LDA gives TiSi5C6 (P3m1) a conventional cell volume of 126.3 Å³, a number of atoms in the cell of 12 and a volume per atom of 10.52 Å³. r2SCAN gives MoNiB2 (Pnma) a conventional cell volume of 145.9 Å³, a number of formula units Z of 4 and a volume per atom of 9.120 Å³. PBEsol+U predicts that Mn2CO (No. 187) (remark: doubtful) has a conventional cell volume of 42.17 Å³, a number of atoms in the cell of 4 and a volume per atom of 10.54 Å³. rev-vdW-DF2 gives ordered PtSe1.5S0.5 (No. 164) a conventional cell volume (12 atoms) of 240.8 Å³. r2SCAN gives Gd2Lu3Pb3 (No. 193) a conventional cell volume (16 atoms) of 455.7 Å³ and a volume per atom of 28.48 Å³. r2SCAN predicts that KTlSe2 (I4/mcm) has a conventional cell volume of 473.1 Å³ and a number of formula units Z of 4. r2SCAN predicts that ZrCoBN (No. 129) has a conventional cell volume (Z = 2) of 80.80 Å³ and a volume per atom of 10.10 Å³. r2SCAN predicts that WPdAu (P4/nmm) has a conventional cell volume of 96.12 Å³, a number of formula units Z of 2 and a volume per atom of 16.02 Å³. r2SCAN+rVV10 predicts that BiOAt (No. 129) has a conventional cell volume (6 atoms) of 154.3 Å³. r2SCAN+rVV10 predicts that RbSbAs (No. 12) has a conventional cell volume (12 atoms) of 420.2 Å³ and a volume per atom of 35.02 Å³. r2SCAN predicts that MgHg2S3 (No. 9) has a conventional cell volume (24 atoms) of 596.4 Å³. HSE06+D3(BJ) gives MgHg2Cl6 (No. 12) a conventional cell volume (18 atoms) of 433.1 Å³ and a volume per atom of 24.06 Å³. SevenNet-0 (machine-learned potential) gives Ti3C (R-3c) a conventional cell volume (hexagonal axes, 24 atoms) of 342.2 Å³ and a volume per atom of 14.26 Å³. r2SCAN gives KGaAs2O7 (No. 2) a conventional cell volume of 305.1 Å³ and a number of atoms in the cell of 22. r2SCAN+rVV10 gives TiTaO4 (No. 109) a conventional cell volume of 270.0 Å³ and a number of formula units Z of 4. PBEsol predicts that Sr3TeS6 (No. 12) has a conventional cell volume (Z = 2) of 521.1 Å³. r2SCAN predicts that HfZrTi2Nb4Ge4 (No. 38) has a conventional cell volume of 425.3 Å³, a number of formula units Z of 2 and a volume per atom of 17.72 Å³. r2SCAN predicts that Fe8Ni (No. 139) has a conventional cell volume of 209.2 Å³ and a number of atoms in the cell of 18. LDA predicts that CaCu5-type YCu5 has a conventional cell volume of 82.50 Å³ and a number of atoms in the cell of 6. HSE06 gives ordered Si0.5Ge0.5C (No. 40) a conventional cell volume (16 atoms) of 225.5 Å³. r2SCAN gives Y2Ni4AlGe3 (No. 115) a conventional cell volume (Z = 1) of 157.5 Å³. r2SCAN+D3(BJ) gives SnWMoS6 (No. 8) a conventional cell volume (18 atoms) of 353.9 Å³. LDA gives NaCl-type YBi a conventional cell volume (8 atoms) of 235.8 Å³ and a volume per atom of 29.47 Å³. PBE predicts that Cs2PbGeBr6 (P4/mmm) has a conventional cell volume of 796.4 Å³ and a number of atoms in the cell of 20.